Within r2SCAN+D3(BJ), a two-dimensional crystal of rhombohedral CdGeBr₆ (space group R3) (thickness of 3 layers) is found to have a cleavage energy of 0.20 J/m2.

A two-dimensional crystal of orthorhombic Ta₂NiS₅ (space group Cmcm) (thickness of 2 layers) was studied in PBE+D3(BJ), where its cleavage energy equals 0.49 J/m2.

Within MACE-MPA-0+D3(BJ) (machine-learned potential), a two-dimensional crystal of trigonal ordered AlSe₀.₅S₀.₅ (space group P3m1) (1 ML) is found to have a cleavage energy of 0.17 J/m2.

A two-dimensional crystal of trigonal ordered GaSe₀.₅S₀.₅ (space group P3m1) (thickness of 4 layers) was studied in PBE+D3(BJ), where its cleavage energy equals 0.31 J/m2.